compound  symmetry  system  experimental value  functional  remark  surface EA [eV]
trigonal Se(11-20) surface  -  outermost layer Se, subsurface 2 Se, from the bulk band edges  Se (hexagonal, P3121): surface electron affinity 4.73 eV  r2SCAN+rVV10  -  4.30
Cu2H2KO10S2(001) surface  C2/m, #12  outermost layer half a layer of KO2, subsurface S, from the bulk band edges  -  HSE06  -  5.89
ordered In0.25Al0.75P(210) surface  P-43m, #215  outermost layer In (out of InAl), subsurface P, half a layer of Al and P, from the bulk band edges  -  HSE06  -  2.99
B2BaMnO5(100) surface  P21/c, #14  outermost layer O, subsurface Ba, from the bulk band edges  -  r2SCAN+U  -  0.05
Ba3O7Ti2(250) surface  Fmm2, #42  outermost layer BaO2 (out of Ba3O7Ti2), subsurface BaTiO2 (out of Ba3O7Ti2), Ba2TiO5 (out of Ba3O7Ti2), Ba2Ti2O5 (out of Ba3O7Ti2) and Ba3O7Ti2, from the bulk band edges  -  HSE06  -  1.65
Pb2As3O6Br  P21/m  (102) surface, ending in Pb over O, from the bulk band edges  -  r2SCAN  -  1.97
La3WO6(BO3)  P63  (11-20) surface, ending in La over La and 2 O, from the bulk band edges  -  r2SCAN  -  1.46
F3FeK2O4S(110) surface  Pbcn, #60  outermost layer half a layer of O, subsurface K, from the bulk band edges  -  HSE06  -  3.24
O2Ti(B)  -  (010)-oriented surface, outermost layer TiO2, subsurface TiO2, from the bulk band edges  TiO2 (rutile, P42/mnm): surface electron affinity 4 eV  HSE06  -  3.95
C7H9Cl4Hg2NO(010) surface  P-1, #2  outermost layer Hg, subsurface Cl, from the bulk band edges  -  HSE06  -  3.78
CGeSi2(100) surface  Fmm2, #42  5.2 Å film  -  LDA  -  4.82
TiSn7O16  Immm  (100) surface, ending in 4 O over TiSn7O8, from the bulk band edges  -  r2SCAN  -  5.83
Lu6Ge4O17  P2/c  (10-1) surface, ending in O over Ge and Lu, from the bulk band edges  -  HSE06  -  2.53
half-Heusler HfRhSb(100) surface  -  outermost layer half a layer of Rh, subsurface HfSb, from the bulk band edges  -  HSE06  -  2.87
hexagonal H3HoO3(10-10) surface  -  outermost layer O, subsurface 2 H, from the bulk band edges  -  HSE06  4f levels left out  1.06
I5In2Tl3(110) surface  C2/m, #12  9.2 Å film  -  HSE06  -  2.75